Computed values

Calculations on Ta5Nb7Re4Os4 in Pmmm with DFT (r2SCAN) yield a unit cell volume of 327.4 Å³ and a number of formula units Z of 1.

Calculations on ordered Ba0.5Ca0.5InAlTe4 in P422, no. 89 with MACE-MPA-0 (machine-learned potential) yield a volume of the unit cell of 515.2 Å³ and a number of atoms in the cell of 14.